DFT results

| formula | symmetry | method | result |
|---|---|---|---|
| BaLa2Se4 | Pnma | r²SCAN+rVV10 shifted to the HSE06 gap | refractive index in the long-wavelength limit 2.51; high-frequency dielectric constant 6.30; optical constant n at 589 nm 2.71; double refraction at long wavelengths 0.008; optical birefringence at 589 nm 0.003; photon energy at which the direct absorption coefficient reaches 1 μm⁻¹ 2.80 eV |
| trigonal FeGdTeO6 | P-31c, #163 | r²SCAN+U shifted to the HSE06 gap | refractive index in the long-wavelength limit 1.96; high-frequency dielectric constant 3.86; optical constant n at 589 nm 2.01; double refraction at long wavelengths 0.070; optical birefringence at 589 nm 0.079; Abbe coefficient 29 |
| monoclinic DyLa2Cs3Se6 | C2/m, #12 | r²SCAN+rVV10 shifted to the HSE06 gap | refractive index in the long-wavelength limit 2.25; high-frequency dielectric constant 5.06; optical constant n at 589 nm 2.39; double refraction at long wavelengths 0.082; optical birefringence at 589 nm 0.113; Abbe coefficient 11 |
| monoclinic SrMo2O16P4 | P2_1/c, #14 | r²SCAN+U shifted to the HSE06 gap | refractive index in the long-wavelength limit 1.83; high-frequency dielectric constant 3.34; optical constant n at 589 nm 1.87; double refraction at long wavelengths 0.133; optical birefringence at 589 nm 0.152; Abbe coefficient 25 |